First-principles data

| Compound | Symmetry | Case | Method | Remark | Result |
|---|---|---|---|---|---|
| LiHgBr$_{3}$ | Cmc2$_{1}$ | - | r2SCAN+rVV10 | - | ΔE$_{f}$ -0.99 eV atom⁻¹ |
| Na2WO4 | Fd-3m | - | TASK | - | computed E$_{g}$^dir − E$_{g}$ (TASK) 0.01 eV |
| AuBi2As | R3m | - | r2SCAN+rVV10 | - | average QTAIM charge of Au -0.61 e; average QTAIM charge of Bi 0.58 e; average QTAIM charge of As -0.54 e |
| Na7O2BrCl2 | I4/mmm | - | r2SCAN | - | electron DOS mass m$_{de}$ 0.38 m_0; effective density of states in the conduction band at 300 K 6e+18 cm^-3; energy distance from the lowest conduction band to the next 1.32 eV; effective hole mass 6.0 m_0; DOS effective mass m*$_{DOS}$ (holes) 9.5 m_0; effective density of states at the valence band edge at 300 K 7.3e+20 cm^-3 |
| K2Pb2Ge2O7 | P-3 | - | r2SCAN | - | band-gap shift per unit pressure -53.3 meV/GPa; computed volumetric deformation potential of the energy gap 2.21 eV; computed hydrostatic deformation potential of the lowest direct gap (dE/d ln V) 0.80 eV; bulk modulus under hydrostatic loading 41.4 GPa |
| Hf2SeS2 | Immm | - | r2SCAN | - | minimum Hf–S interatomic distance 2.52 Å; minimum Hf–Se interatomic distance 2.67 Å |
| Nb$_{4}$Mo$_{11}$B$_{20}$ | Immm | - | r2SCAN | - | absorptive part ε$_{2}$ of the interband dielectric function averaged from 800 to 2500 nm 59 |
| TlMnSbI$_{6}$ | P312 | - | r2SCAN+U+rVV10 | - | m$_{e}$* 0.72 m_0 |
| Y2Ni6B | R-3m | - | r2SCAN | - | electric field gradient V$_{zz}$ at B -0.30 ×10²¹ V/m²; η$_{Q}$(B) 0.00; B quadrupolar coupling constant C$_{Q}$ (absolute value) 0.292 MHz; highest-frequency B NQR line 0.146 MHz |
| Ti$_{3}$Ga$_{2}$N | P4$_{1}$32 | - | r2SCAN with the coupling to phonons | - | Sommerfeld constant γ from r2SCAN 13.58 mJ/(mol K²) |
| Sr4LaO(BO3)3 | Cm | - | r2SCAN | signs depend on the cell's orientation | Pockels coefficient r$_{23}$ -0.65 pm/V; Pockels coefficient r$_{11}$ 0.31 pm/V; Pockels coefficient r$_{51}$ 0.16 pm/V; Pockels coefficient r$_{13}$ 0.15 pm/V |
| Nb$_{3}$Te$_{2}$Br$_{4}$ | P$\bar{1}$ | - | r2SCAN+D4 | - | bulk modulus B$_{0}$ 25 GPa |
| SrAlCmO$_{4}$ | I4mm | - | HSE06 | - | computed minimum direct band gap 4.86 eV; computed SOC-corrected band gap 4.49 eV |
| TiNi$_{2}$Zn | P4/mmm | - | BEEF-vdW | - | ΔE$_{f}$ -0.35 eV atom⁻¹ |
| Ca$_{3}$Al$_{2}$As$_{4}$ | Pnnm | 300 K | r2SCAN | - | phononic part of the thermal conductivity 4.2 W/m·K; k$_{L}$ (no isotope scattering) 4.2 W/m·K; κ$_{L}$ at 100 nm grain size 3.0 W/m·K; lattice thermal diffusivity (D$_{lat}$) 2.6 mm²/s; isochoric heat capacity per unit volume 1.59 MJ/(m³ K); anharmonic linewidth/frequency (heat-capacity-weighted, %) 1.1 |
| I4/mmm In(110) on F-43m GaP(110), fit 2 | - | - | r2SCAN+rVV10 | this method failed a lab check: work of separation | work of separation 0.985 J/m2 |